triclinic Gd₂Zn(SO₄)₂(TeO₃)₂ [P-1, No. 2], at T = 300 K | r2SCAN | 100 × F_cubic/F_harmonic at classical thermal displacements: 13